Computed values

- vacancy-ordered double perovskite Rb2ZrCl6 in Fm-3m: r2SCAN and r2SCAN+rVV10 electronic dielectric constant 2.94, vibrational part of the static dielectric constant 3.75, refractive index n 1.72, n$_{max}$ − n$_{min}$ 0.000, normal-incidence reflectivity from ε$_∞$ 0.069, electronic polarizability α$_e$ 23.8 Å³ per formula unit